compound  space group  functional  net moment per formula unit [μB]
monoclinic AuO(IO$_{3}$)  Cc, no. 9  GGA-PBE  0.00
2H-TaSe$_{2}$  P6$_{3}$/mmc, no. 194  r²SCAN  0.00
Cs2HgNiCl6  I4/mmm  r²SCAN+rVV10  0.00
tetragonal HfGeO$_{4}$  I4$_{1}$/a, no. 88  r²SCAN  0.00